{"compound": "Al4GeHfO10", "space_group": "Amm2, no. 38", "method": "HSE06", "cell volume V [Å³]": 333.7, "number of atoms in the cell": 32, "volume per atom [Å³]": 10.43}
{"compound": "Ir2MgAl", "space_group": "P4/mmm, no. 123", "method": "LDA", "unit cell volume (4 atoms) [Å³]": 54.19}
{"compound": "PdPtNi2Te8", "space_group": "C2/m", "method": "rVV10", "conventional cell volume [Å³]": 605.6, "number of formula units Z": 2, "volume per atom [Å³]": 25.23}
{"compound": "Sr2HfSnO6", "space_group": "P4/mmm, no. 123", "method": "GGA-PBE", "cell volume V (Z = 1) [Å³]": 140.9}
{"compound": "La2AlS", "space_group": "Cmcm, no. 63", "method": "r²SCAN", "unit cell volume [Å³]": 445.1, "number of atoms in the cell": 16, "volume per atom [Å³]": 27.82}
{"compound": "TlGaSe2", "space_group": "I4/mcm", "method": "r²SCAN", "volume of the conventional unit cell (16 atoms) [Å³]": 427.0, "volume per atom [Å³]": 26.69}
{"compound": "AuInTe2", "space_group": "P-4m2, no. 115", "method": "r2SCAN+rVV10", "volume of the conventional unit cell (4 atoms) [Å³]": 131.1}
{"compound": "Ba6Y3Cu9O20", "space_group": "Pmmm, no. 47", "method": "r²SCAN", "conventional cell volume [Å³]": 520.2, "number of formula units Z": 1, "volume per atom [Å³]": 13.69}
{"compound": "ThSnI6", "space_group": "P-31c", "method": "r2SCAN+rVV10", "volume of the unit cell (Z = 2) [Å³]": 694.9}
{"compound": "Ca2MnMoO6", "space_group": "P-1", "method": "r2SCAN+U", "volume of the conventional unit cell (20 atoms) [Å³]": 236.0, "volume per atom [Å³]": 11.80}
{"compound": "C7H6N4Se3", "space_group": "P-1, no. 2", "method": "PET-MAD-S 1.6+D3(BJ) (machine-learned potential)", "volume of the conventional unit cell [Å³]": 516.1, "number of atoms in the cell": 40}
{"compound": "Sr3GeO5", "space_group": "P-43m, no. 215", "method": "HSE06", "unit cell volume [Å³]": 149.0, "number of atoms in the cell": 9}
{"compound": "Al2Ga2Sb3P", "space_group": "Cmm2", "method": "HSE06", "conventional cell volume [Å³]": 427.6, "number of atoms in the cell": 16}
{"compound": "BaSrHf2O6", "space_group": "Fm-3m, no. 225", "method": "GGA-PBEsol", "unit cell volume (40 atoms) [Å³]": 564.6, "volume per atom [Å³]": 14.11}
{"compound": "RbKNaSb", "space_group": "P-3m1", "method": "LDA", "unit cell volume (8 atoms) [Å³]": 290.6}
{"compound": "SrCa2PbTe3Se", "space_group": "Pm, no. 6", "method": "AM05", "volume of the conventional unit cell [Å³]": 257.0, "number of atoms in the cell": 8}
{"compound": "CuPtO2", "space_group": "I4_122, no. 98", "method": "r²SCAN", "volume of the unit cell (16 atoms) [Å³]": 189.0}
{"compound": "Fe2Pd8Pt", "space_group": "C2/m, no. 12", "method": "r²SCAN", "conventional cell volume (Z = 2) [Å³]": 322.0}
{"compound": "CSi3", "space_group": "P3m1, no. 156", "method": "MEAM (force field)", "volume of the unit cell (Z = 2) [Å³]": 121.5}
{"compound": "Mg2ZnO3", "space_group": "P-3m1", "method": "PET-OMAD-S (machine-learned potential)", "cell volume (6 atoms) [Å³]": 56.92}
{"compound": "sodium bismuth disulfide", "space_group": "R-3m, no. 166", "method": "GGA-PBE", "conventional cell volume (hexagonal axes, 12 atoms) [Å³]": 293.3, "volume per atom [Å³]": 24.44}
{"compound": "Mg4In3Ga", "space_group": "P4/mmm", "method": "PET-OMAD-S (machine-learned potential)", "volume of the conventional unit cell (8 atoms) [Å³]": 172.0}
{"compound": "Na2TlPO4", "space_group": "I-42m, no. 121", "method": "SevenNet-l3i5+D3(BJ) (machine-learned potential)", "conventional cell volume [Å³]": 234.8, "number of atoms in the cell": 16, "volume per atom [Å³]": 14.68}
{"compound": "KFeBO4", "space_group": "P21/c", "method": "r2SCAN+U", "unit cell volume (Z = 4) [Å³]": 430.6, "volume per atom [Å³]": 15.38}
{"compound": "K2Sb2SSe3", "space_group": "P1, no. 1", "method": "r²SCAN", "unit cell volume (8 atoms) [Å³]": 261.0}
{"compound": "La2PdGa", "space_group": "Amm2, no. 38", "method": "r²SCAN", "unit cell volume [Å³]": 214.2, "number of atoms in the cell": 8}
{"compound": "L12 MgAg3", "method": "MACE-MPA-0 (machine-learned potential)", "conventional cell volume (Z = 1) [Å³]": 72.38}
{"compound": "Hf3ZrTi2N4", "space_group": "Cm, no. 8", "method": "GGA-PBEsol", "unit-cell volume [Å³]": 257.6, "number of atoms in the cell": 20}
{"compound": "Nb3Ru4Zn", "space_group": "R-3m, no. 166", "method": "HSE06", "volume of the conventional unit cell (hexagonal axes, 24 atoms) [Å³]": 358.8}
{"compound": "H2MnOCl2", "space_group": "Pnma, no. 62", "method": "SevenNet-l3i5 (machine-learned potential)", "cell volume [Å³]": 408.5, "number of formula units Z": 4, "volume per atom [Å³]": 17.02}
{"compound": "FeRh2Al4", "space_group": "I4/mmm", "method": "MACE-MPA-0 (machine-learned potential)", "cell volume V (14 atoms) [Å³]": 202.3}
{"compound": "InAlP2", "space_group": "R3m, no. 160", "method": "PET-OMat-S+D3(BJ) (machine-learned potential)", "unit-cell volume (hexagonal axes) [Å³]": 546.5, "number of formula units Z": 6}